Calculated properties

Within DFT-r2SCAN, chalcopyrite ZnSnN2 in I-42d (at 600 K) is found to have a median mean free path of heat-carrying phonons of 76 nm, a median group velocity of heat-carrying phonons of 3.4 km/s and a median lifetime of heat-carrying phonons of 20 ps.

IrPdSr₂O₆ in C2/m, no. 12 (for T = 600 K) was studied in DFT-r2SCAN, where its median mean free path of heat-carrying phonons equals 17 nm, its median group velocity of heat-carrying phonons equals 2.8 km/s and its median lifetime of heat-carrying phonons equals 6.1 ps.

Within r2SCAN+rVV10, CdHg₂S₃ in Cmc2₁, no. 36 (for T = 300 K) is found to have a median mean free path of heat-carrying phonons of 4.9 nm, a median group velocity of heat-carrying phonons of 1.3 km/s and a median lifetime of heat-carrying phonons of 3.5 ps.

Al6(BO3)5F3 in P63/m (at 600 K) was studied in DFT-r2SCAN, where its median mean free path of heat-carrying phonons equals 23 nm, its median group velocity of heat-carrying phonons equals 4.4 km/s and its median lifetime of heat-carrying phonons equals 4.7 ps.

Within r2SCAN+rVV10, Sn3Se2S2 in C2/m (at 600 K) is found to have a median mean free path of heat-carrying phonons of 7.6 nm, a median group velocity of heat-carrying phonons of 1.6 km/s and a median lifetime of heat-carrying phonons of 5.2 ps.

Within DFT-r2SCAN, Bi₂Co₂NbSc in Pmn2₁, no. 31 (for T = 600 K) is found to have a median mean free path of heat-carrying phonons of 32 nm, a median group velocity of heat-carrying phonons of 2.3 km/s and a median lifetime of heat-carrying phonons of 12 ps.

Within r2SCAN+rVV10, Ba2YInTe5 in Cmc21 (at 300 K) is found to have a median mean free path of heat-carrying phonons of 23 nm, a median group velocity of heat-carrying phonons of 1.4 km/s and a median lifetime of heat-carrying phonons of 15 ps.

Within r2SCAN+U, Mn₂Na₃SbO₆ in C2/m, no. 12 (for T = 300 K) is found to have a median mean free path of heat-carrying phonons of 32 nm, a median group velocity of heat-carrying phonons of 3.5 km/s and a median lifetime of heat-carrying phonons of 8.9 ps.